Computed values

CuGePS in #160, mobile electrons by r2SCAN+SOC (remark: The undoped crystal's own electrons and holes change the coefficient by 10 μV/K or more up to 10¹⁹ per cm³ at 300 K, up to 10²⁰ at 600 K and up to 10²⁰ at 900 K, and the second set's often at heavier doping and lower temperature too. Those values hang on the gap, and on giving electrons and holes the same relaxation time. r2SCAN usually makes a gap too narrow. HSE06 gives these bands a gap of 0.63 eV) => highest power factor over relaxation time (with a coefficient of at least 100 microvolt per K, 600 K) 37 ×10¹⁰ W/(m K² s)
Y2BeO4 in Pnma, holes by r2SCAN+SOC => highest power factor over relaxation time (300 K) 6.8 ×10¹⁰ W/(m K² s), highest power factor over relaxation time (600 K) 15 ×10¹⁰ W/(m K² s), highest power factor over relaxation time (900 K) 19 ×10¹⁰ W/(m K² s)
TeSe2 in #4, p-type carriers by HSE06+SOC => highest power factor over relaxation time (with a coefficient of at least 100 microvolt per K, 300 K) 11 ×10¹⁰ W/(m K² s)
Rb2S2 in P-62m, holes by r2SCAN+SOC => highest power factor over relaxation time (300 K) 16 ×10¹⁰ W/(m K² s), highest power factor over relaxation time (600 K) 22 ×10¹⁰ W/(m K² s), highest power factor over relaxation time (900 K) 21 ×10¹⁰ W/(m K² s)
In2GeS4 in #62, p-type carriers by HSE06+SOC => highest power factor over relaxation time (300 K) 6.0 ×10¹⁰ W/(m K² s), highest power factor over relaxation time (600 K) 14 ×10¹⁰ W/(m K² s), highest power factor over relaxation time (900 K) 19 ×10¹⁰ W/(m K² s)
MgCrO4 in #12, mobile electrons by HSE06+SOC (remark: The electrons are so heavy that they may hop rather than move in bands, which the calculation assumes) => highest power factor over relaxation time (300 K) 9.4 ×10¹⁰ W/(m K² s), highest power factor over relaxation time (600 K) 11 ×10¹⁰ W/(m K² s), highest power factor over relaxation time (900 K) 11 ×10¹⁰ W/(m K² s)
Cs2Hg3S4 in #72, p-type carriers by HSE06+SOC (remark: The holes are so heavy that they may hop rather than move in bands, which the calculation assumes) => highest power factor over relaxation time (600 K) 16 ×10¹⁰ W/(m K² s), highest power factor over relaxation time (900 K) 20 ×10¹⁰ W/(m K² s)
BaSmCuS3 in Cmcm, electrons by HSE06 => highest power factor over relaxation time (300 K) 3.5 ×10¹⁰ W/(m K² s), highest power factor over relaxation time (600 K) 9.8 ×10¹⁰ W/(m K² s), highest power factor over relaxation time (900 K) 18 ×10¹⁰ W/(m K² s)
YBi2O4F in #123, mobile electrons by r2SCAN+SOC => highest power factor over relaxation time (300 K) 2.3 ×10¹⁰ W/(m K² s), highest power factor over relaxation time (600 K) 6.3 ×10¹⁰ W/(m K² s), highest power factor over relaxation time (900 K) 11 ×10¹⁰ W/(m K² s)
Ag2SiSe3 in #14, mobile electrons by HSE06+SOC => highest power factor over relaxation time (with a coefficient of at least 100 microvolt per K, 900 K) 8.9 ×10¹⁰ W/(m K² s)
Pb3Ga3Ge2SbO14 in P321, electrons by HSE06+SOC => highest power factor over relaxation time (300 K) 3.0 ×10¹⁰ W/(m K² s), highest power factor over relaxation time (600 K) 8.2 ×10¹⁰ W/(m K² s), highest power factor over relaxation time (900 K) 14 ×10¹⁰ W/(m K² s)
K5CuSb2 in #166, mobile electrons by r2SCAN+SOC => highest power factor over relaxation time (300 K) 11 ×10¹⁰ W/(m K² s), highest power factor over relaxation time (600 K) 32 ×10¹⁰ W/(m K² s), highest power factor over relaxation time (900 K) 47 ×10¹⁰ W/(m K² s)
ScBr3 in #148, p-type carriers by HSE06+SOC => highest power factor over relaxation time (300 K) 8.5 ×10¹⁰ W/(m K² s), highest power factor over relaxation time (600 K) 20 ×10¹⁰ W/(m K² s), highest power factor over relaxation time (900 K) 26 ×10¹⁰ W/(m K² s)
half-Heusler TiCoSb in F-43m, holes by r2SCAN+SOC (remark: The undoped crystal's own electrons and holes change the coefficient by 10 μV/K or more up to 10¹⁸ per cm³ at 900 K, and the second set's often at heavier doping and lower temperature too. Those values hang on the gap, and on giving electrons and holes the same relaxation time. HSE06 gives these bands a gap of 1.40 eV) => highest power factor over relaxation time (300 K) 48 ×10¹⁰ W/(m K² s), highest power factor over relaxation time (600 K) 110 ×10¹⁰ W/(m K² s), highest power factor over relaxation time (900 K) 130 ×10¹⁰ W/(m K² s)
Ba2ZrSe2S2 in #139, p-type carriers by r2SCAN+SOC (remark: The undoped crystal's own electrons and holes change the coefficient by 10 μV/K or more up to 10¹⁸ per cm³ at 600 K and up to 10¹⁹ at 900 K, and the second set's often at heavier doping and lower temperature too. Those values, of which some even have their sign reversed, hang on the gap, and on giving electrons and holes the same relaxation time. r2SCAN usually makes a gap too narrow. HSE06 gives these bands a gap of 1.03 eV) => highest power factor over relaxation time (300 K) 17 ×10¹⁰ W/(m K² s), highest power factor over relaxation time (600 K) 35 ×10¹⁰ W/(m K² s), highest power factor over relaxation time (900 K) 43 ×10¹⁰ W/(m K² s)
Bi4As2S3 in P-3m1, electrons by HSE06+SOC => highest power factor over relaxation time (300 K) 2.9 ×10¹⁰ W/(m K² s), highest power factor over relaxation time (600 K) 6.0 ×10¹⁰ W/(m K² s), highest power factor over relaxation time (900 K) 17 ×10¹⁰ W/(m K² s)
NH4In(HPO3)2 in #186, mobile electrons by HSE06+SOC => highest power factor over relaxation time (300 K) 4.4 ×10¹⁰ W/(m K² s), highest power factor over relaxation time (600 K) 13 ×10¹⁰ W/(m K² s), highest power factor over relaxation time (900 K) 22 ×10¹⁰ W/(m K² s)
Mg2ZnTe3 in #9, mobile electrons by HSE06+SOC => highest power factor over relaxation time (with a coefficient of at least 100 microvolt per K, 300 K) 1.7 ×10¹⁰ W/(m K² s)
SrAl2H2 in #164, mobile electrons by r2SCAN+SOC (remark: The undoped crystal's own electrons and holes change the coefficient by 10 μV/K or more up to 10²⁰ per cm³ at 300 K, up to 10²⁰ at 600 K and up to 10²¹ at 900 K, and the second set's often at heavier doping and lower temperature too. Those values hang on the overlap, and on giving electrons and holes the same relaxation time. r2SCAN can close a real gap. HSE06 gives these bands no gap) => highest power factor over relaxation time (300 K) 3.9 ×10¹⁰ W/(m K² s), highest power factor over relaxation time (600 K) 15 ×10¹⁰ W/(m K² s), highest power factor over relaxation time (900 K) 31 ×10¹⁰ W/(m K² s)
BiSiTe3 in #148, mobile electrons by r2SCAN+SOC (remark: The undoped crystal's own electrons and holes change the coefficient by 10 μV/K or more up to 10¹⁸ per cm³ at 600 K and up to 10¹⁹ at 900 K, and the second set's often at heavier doping and lower temperature too. Those values hang on the gap, and on giving electrons and holes the same relaxation time. r2SCAN usually makes a gap too narrow. HSE06 gives these bands a gap of 0.39 eV) => highest power factor over relaxation time (300 K) 3.7 ×10¹⁰ W/(m K² s), highest power factor over relaxation time (600 K) 12 ×10¹⁰ W/(m K² s), highest power factor over relaxation time (900 K) 20 ×10¹⁰ W/(m K² s)
La3YZr4O14 in #166, mobile electrons by HSE06+SOC => highest power factor over relaxation time (300 K) 3.4 ×10¹⁰ W/(m K² s), highest power factor over relaxation time (600 K) 8.4 ×10¹⁰ W/(m K² s), highest power factor over relaxation time (900 K) 12 ×10¹⁰ W/(m K² s)
orthorhombic CaHfO3 in Pnma, electrons by HSE06+SOC => highest power factor over relaxation time (300 K) 8.8 ×10¹⁰ W/(m K² s), highest power factor over relaxation time (600 K) 32 ×10¹⁰ W/(m K² s), highest power factor over relaxation time (900 K) 56 ×10¹⁰ W/(m K² s)
Bi4TeS5 in #12, mobile electrons by r2SCAN+SOC (remark: The undoped crystal's own electrons and holes change the coefficient by 10 μV/K or more up to 10¹⁸ per cm³ at 300 K, up to 10¹⁹ at 600 K and up to 10²⁰ at 900 K, and the second set's often at heavier doping and lower temperature too. Those values hang on the gap, and on giving electrons and holes the same relaxation time. r2SCAN usually makes a gap too narrow. HSE06 gives these bands a gap of 0.33 eV) => highest power factor over relaxation time (300 K) 11 ×10¹⁰ W/(m K² s), highest power factor over relaxation time (600 K) 23 ×10¹⁰ W/(m K² s)
YB4 in #127, mobile electrons by HSE06+SOC => highest power factor over relaxation time (300 K) 0.13 ×10¹⁰ W/(m K² s), highest power factor over relaxation time (600 K) 0.71 ×10¹⁰ W/(m K² s), highest power factor over relaxation time (900 K) 1.7 ×10¹⁰ W/(m K² s)